With r²SCAN, we obtain for MoCo2Zn2 (space group Cmmm) an electric field gradient (EFG) Vzz at molybdenum nuclei of 2.05 ×10²¹ V/m², a Mo quadrupolar asymmetry parameter ηQ of 0.42, a magnitude of e²qQ/h at the Mo site of 1.09 MHz, a highest-frequency Mo NQR line of 0.317 MHz, an electric field gradient (EFG) Vzz at cobalt nuclei of 2.35 ×10²¹ V/m² and a Co quadrupolar asymmetry parameter ηQ of 0.14.
With r²SCAN, we obtain for Pd3 Sc4 Zn2 (space group C2/m) an electric field gradient (EFG) Vzz at zinc nuclei of 2.98 ×10²¹ V/m², a Zn quadrupolar asymmetry parameter ηQ of 0.52, a magnitude of e²qQ/h at the Zn site of 8.79 MHz and a highest-frequency Zn NQR line of 2.51 MHz.
Calculations on KPb2Cl5 (potassium lead chloride) (space group P21/c) with r2SCAN+rVV10 yield an electric field gradient (EFG) Vzz at potassium nuclei of 1.02 ×10²¹ V/m², a K quadrupolar asymmetry parameter ηQ of 0.39, a magnitude of e²qQ/h at the K site of 1.49 MHz and a highest-frequency K NQR line of 0.761 MHz.
Calculations on Co1 S8 V4 (space group P63/mmc) with r²SCAN yield an electric field gradient (EFG) Vzz at cobalt nuclei of 6.87 ×10²¹ V/m², a Co quadrupolar asymmetry parameter ηQ of 0.00, a magnitude of e²qQ/h at the Co site of 69.8 MHz and a highest-frequency Co NQR line of 14.9 MHz.
With r²SCAN, we obtain for Ca3 Rh2 Zn4 (space group C2/m) an electric field gradient (EFG) Vzz at rhodium nuclei of 4.46 ×10²¹ V/m² and a Rh quadrupolar asymmetry parameter ηQ of 0.02.
Calculations on P1 Pd8 Zn2 (space group P4/mmm) with r²SCAN yield an electric field gradient (EFG) Vzz at zinc nuclei of 0.04 ×10²¹ V/m², a Zn quadrupolar asymmetry parameter ηQ of 0.00, a magnitude of e²qQ/h at the Zn site of 0.133 MHz, a highest-frequency Zn NQR line of 0.040 MHz, an electric field gradient (EFG) Vzz at phosphorus nuclei of 0.62 ×10²¹ V/m² and a P quadrupolar asymmetry parameter ηQ of 0.00.
With r²SCAN, we obtain for Ag2 Ga6 In1 (space group C2/m) an electric field gradient (EFG) Vzz at silver nuclei of -6.17 ×10²¹ V/m², an Ag quadrupolar asymmetry parameter ηQ of 0.40, an electric field gradient (EFG) Vzz at indium nuclei of 13.4 ×10²¹ V/m², an In quadrupolar asymmetry parameter ηQ of 0.40, a magnitude of e²qQ/h at the In site of 249 MHz and a highest-frequency In NQR line of 41.0 MHz.
Calculations on C2 Ti1 Y1 (space group P63/mmc) with r²SCAN yield an electric field gradient (EFG) Vzz at carbon nuclei of 2.10 ×10²¹ V/m² and a C quadrupolar asymmetry parameter ηQ of 0.00.
With r²SCAN, we obtain for La1 Ni1 P1 Rh1 Sn1 (space group P4/nmm) an electric field gradient (EFG) Vzz at phosphorus nuclei of -2.04 ×10²¹ V/m² and a P quadrupolar asymmetry parameter ηQ of 0.00.
Calculations on Ta4SeS (space group P4mm) with r2SCAN+rVV10 yield an electric field gradient (EFG) Vzz at selenium nuclei of 8.52 ×10²¹ V/m², a Se quadrupolar asymmetry parameter ηQ of 0.00, an electric field gradient (EFG) Vzz at sulfur nuclei of 0.80 ×10²¹ V/m², a S quadrupolar asymmetry parameter ηQ of 0.00, a magnitude of e²qQ/h at the S site of 1.34 MHz and a highest-frequency S NQR line of 0.669 MHz.
With r²SCAN, we obtain for La4TiSn8 (space group Pmm2) an electric field gradient (EFG) Vzz at titanium nuclei of 0.62 ×10²¹ V/m², a Ti quadrupolar asymmetry parameter ηQ of 0.97, a magnitude of e²qQ/h at the Ti site of 3.73 MHz and a highest-frequency Ti NQR line of 0.719 MHz.
Calculations on NaAgReCl6 (space group P-31c) with r2SCAN+rVV10 yield an electric field gradient (EFG) Vzz at rhenium nuclei of -0.66 ×10²¹ V/m², a Re quadrupolar asymmetry parameter ηQ of 0.16, a magnitude of e²qQ/h at the Re site of 31.0 MHz, a highest-frequency Re NQR line of 9.25 MHz, an electric field gradient (EFG) Vzz at chlorine nuclei of 15.8 ×10²¹ V/m² and a Cl quadrupolar asymmetry parameter ηQ of 0.35.
Calculations on C3 In1 Ta4 (space group P63/mmc) with r²SCAN yield an electric field gradient (EFG) Vzz at indium nuclei of -20.8 ×10²¹ V/m², an In quadrupolar asymmetry parameter ηQ of 0.00, a magnitude of e²qQ/h at the In site of 388 MHz and a highest-frequency In NQR line of 64.6 MHz.
Calculations on Cu1 F6 Pb1 Rb2 (space group I4/m) with r2SCAN+U yield an electric field gradient (EFG) Vzz at rubidium nuclei of -0.93 ×10²¹ V/m², a Rb quadrupolar asymmetry parameter ηQ of 0.00, a magnitude of e²qQ/h at the Rb site of 3.00 MHz, a highest-frequency Rb NQR line of 1.50 MHz, an electric field gradient (EFG) Vzz at lead nuclei of -12.9 ×10²¹ V/m² and a Pb quadrupolar asymmetry parameter ηQ of 0.02.
Calculations on As3 Ba1 Cu1 U1 (space group Cmcm) with r2SCAN+rVV10 yield an electric field gradient (EFG) Vzz at barium nuclei of -2.39 ×10²¹ V/m², a Ba quadrupolar asymmetry parameter ηQ of 0.75, a magnitude of e²qQ/h at the Ba site of 13.7 MHz, a highest-frequency Ba NQR line of 7.45 MHz, an electric field gradient (EFG) Vzz at copper nuclei of -0.77 ×10²¹ V/m² and a Cu quadrupolar asymmetry parameter ηQ of 0.93.
With r2SCAN+rVV10, we obtain for YCl3·6H2O (space group P2/c) an electric field gradient (EFG) Vzz at yttrium nuclei of -4.76 ×10²¹ V/m² and an Y quadrupolar asymmetry parameter ηQ of 0.91.
Calculations on C16H10O10Zn2 (space group P-1) with r2SCAN+rVV10 yield an electric field gradient (EFG) Vzz at zinc nuclei of -2.65 ×10²¹ V/m², a Zn quadrupolar asymmetry parameter ηQ of 0.64, a magnitude of e²qQ/h at the Zn site of 7.81 MHz and a highest-frequency Zn NQR line of 2.19 MHz.
Calculations on As1 Br6 Ni1 Tl1 (space group P312) with r2SCAN+U+rVV10 yield an electric field gradient (EFG) Vzz at thallium nuclei of -6.06 ×10²¹ V/m², a Tl quadrupolar asymmetry parameter ηQ of 0.00, an electric field gradient (EFG) Vzz at nickel nuclei of 0.36 ×10²¹ V/m², a Ni quadrupolar asymmetry parameter ηQ of 0.00, a magnitude of e²qQ/h at the Ni site of 1.41 MHz and a highest-frequency Ni NQR line of 0.707 MHz.
Calculations on RhZn2In (space group I4/mmm) with r²SCAN yield an electric field gradient (EFG) Vzz at indium nuclei of 14.6 ×10²¹ V/m², an In quadrupolar asymmetry parameter ηQ of 0.00, a magnitude of e²qQ/h at the In site of 272 MHz and a highest-frequency In NQR line of 45.3 MHz.
Calculations on Sr5(BO3)3F (space group Pnma) with r²SCAN yield an electric field gradient (EFG) Vzz at fluorine nuclei of -0.72 ×10²¹ V/m² and a F quadrupolar asymmetry parameter ηQ of 0.54.
Calculations on Y3IrAl3Ge2 (space group P-62m) with r²SCAN yield an electric field gradient (EFG) Vzz at germanium nuclei of -9.36 ×10²¹ V/m², a Ge quadrupolar asymmetry parameter ηQ of 0.00, a magnitude of e²qQ/h at the Ge site of 44.3 MHz and a highest-frequency Ge NQR line of 7.39 MHz.
Calculations on Er2 In1 Pd2 (space group P4/mbm) with r²SCAN yield an electric field gradient (EFG) Vzz at palladium nuclei of 12.1 ×10²¹ V/m², a Pd quadrupolar asymmetry parameter ηQ of 0.23, a magnitude of e²qQ/h at the Pd site of 194 MHz, a highest-frequency Pd NQR line of 57.5 MHz, an electric field gradient (EFG) Vzz at indium nuclei of 9.53 ×10²¹ V/m² and an In quadrupolar asymmetry parameter ηQ of 0.00.
With r²SCAN, we obtain for Ga5 Mn1 Ti1 (space group P4/mmm) an electric field gradient (EFG) Vzz at titanium nuclei of -0.38 ×10²¹ V/m², a Ti quadrupolar asymmetry parameter ηQ of 0.00, a magnitude of e²qQ/h at the Ti site of 2.28 MHz, a highest-frequency Ti NQR line of 0.488 MHz, an electric field gradient (EFG) Vzz at manganese nuclei of -0.91 ×10²¹ V/m² and a Mn quadrupolar asymmetry parameter ηQ of 0.00.
With r²SCAN, we obtain for Pt1 Rh2 Sc5 (space group I4/mcm) an electric field gradient (EFG) Vzz at rhodium nuclei of -8.56 ×10²¹ V/m² and a Rh quadrupolar asymmetry parameter ηQ of 0.16.
With r²SCAN, we obtain for Al2 Cu1 Ga1 Hf3 Rh2 (space group Amm2) an electric field gradient (EFG) Vzz at gallium nuclei of -5.15 ×10²¹ V/m², a Ga quadrupolar asymmetry parameter ηQ of 0.94, a magnitude of e²qQ/h at the Ga site of 21.3 MHz, a highest-frequency Ga NQR line of 12.1 MHz, an electric field gradient (EFG) Vzz at aluminum nuclei of -1.68 ×10²¹ V/m² and an Al quadrupolar asymmetry parameter ηQ of 0.94.
Calculations on La2 Ni1 Si2 (space group C2/m) with r²SCAN yield an electric field gradient (EFG) Vzz at nickel nuclei of 6.36 ×10²¹ V/m², a Ni quadrupolar asymmetry parameter ηQ of 0.21, a magnitude of e²qQ/h at the Ni site of 24.9 MHz and a highest-frequency Ni NQR line of 12.5 MHz.
Calculations on Mn1 Zn2 (space group I4/mmm) with r²SCAN yield an electric field gradient (EFG) Vzz at manganese nuclei of 0.20 ×10²¹ V/m², a Mn quadrupolar asymmetry parameter ηQ of 0.00, a magnitude of e²qQ/h at the Mn site of 1.57 MHz, a highest-frequency Mn NQR line of 0.472 MHz, an electric field gradient (EFG) Vzz at zinc nuclei of -1.16 ×10²¹ V/m² and a Zn quadrupolar asymmetry parameter ηQ of 0.00.
With r2SCAN+rVV10, we obtain for Au2 S2 Sb1 (space group C2/m) an electric field gradient (EFG) Vzz at antimony nuclei of -38.0 ×10²¹ V/m², a Sb quadrupolar asymmetry parameter ηQ of 0.31, a magnitude of e²qQ/h at the Sb site of 500 MHz, a highest-frequency Sb NQR line of 147 MHz, an electric field gradient (EFG) Vzz at sulfur nuclei of -7.31 ×10²¹ V/m² and a S quadrupolar asymmetry parameter ηQ of 0.73.
Calculations on Ba3 In1 Pd1 (space group C2/m) with r²SCAN yield an electric field gradient (EFG) Vzz at palladium nuclei of 8.03 ×10²¹ V/m², a Pd quadrupolar asymmetry parameter ηQ of 0.06, a magnitude of e²qQ/h at the Pd site of 128 MHz, a highest-frequency Pd NQR line of 38.4 MHz, an electric field gradient (EFG) Vzz at indium nuclei of -11.7 ×10²¹ V/m² and an In quadrupolar asymmetry parameter ηQ of 0.58.
Calculations on CuTaS3 (space group Pnma) with r²SCAN yield an electric field gradient (EFG) Vzz at copper nuclei of 3.25 ×10²¹ V/m², a Cu quadrupolar asymmetry parameter ηQ of 0.54, a magnitude of e²qQ/h at the Cu site of 17.3 MHz, a highest-frequency Cu NQR line of 9.06 MHz, an electric field gradient (EFG) Vzz at tantalum nuclei of -10.1 ×10²¹ V/m² and a Ta quadrupolar asymmetry parameter ηQ of 0.40.
With r²SCAN, we obtain for Ag1 Al2 Ga1 (space group R-3m) an electric field gradient (EFG) Vzz at silver nuclei of -3.65 ×10²¹ V/m², an Ag quadrupolar asymmetry parameter ηQ of 0.00, an electric field gradient (EFG) Vzz at gallium nuclei of -7.37 ×10²¹ V/m², a Ga quadrupolar asymmetry parameter ηQ of 0.00, a magnitude of e²qQ/h at the Ga site of 30.5 MHz and a highest-frequency Ga NQR line of 15.2 MHz.
Calculations on Ge1 Mn1 Ru1 (space group P-62m) with r²SCAN yield an electric field gradient (EFG) Vzz at manganese nuclei of -3.27 ×10²¹ V/m², a Mn quadrupolar asymmetry parameter ηQ of 0.34, a magnitude of e²qQ/h at the Mn site of 26.1 MHz, a highest-frequency Mn NQR line of 7.65 MHz, an electric field gradient (EFG) Vzz at ruthenium nuclei of -3.59 ×10²¹ V/m² and a Ru quadrupolar asymmetry parameter ηQ of 0.12.